We ran r²SCAN on La5Ge3P (space group P63/mcm, #193) and found that its imaginary part of the interband dielectric function at 3 eV is 13 and its imaginary part of the interband dielectric function at 5 eV is 9.7.

We ran r²SCAN+rVV10 shifted to the HSE06 gap on Ni(O2)2F2 (space group Pca21, #29) and found that its index of refraction for a-polarized light (589 nm) is 1.93, its refractive index for 589 nm light polarised parallel to the b-axis is 1.66 and its refractive index at 589 nm for light polarized along c is 1.89.

We ran r²SCAN with HSE06 band edges on Si on N's site in beta-Si3N4 (space group P63/m) (site 2c at 1/3 2/3 0.25) (remark: further charges may be stable) and found that its (+3/+2) charge transition level below the CBM is 5.57 eV, its (+2/+1) charge transition level above the VBM is 0.42 eV, its (+2/+1) charge transition level below the CBM is 5.35 eV, its (+1/0) charge transition level above the VBM is 3.63 eV and its (+1/0) charge transition level below the CBM is 2.14 eV.

We ran r²SCAN on F_O–As_Ge in rutile germania (space group P42/mnm, #136) and found that its (+2/0) charge transition level above the VBM is 1.79 eV.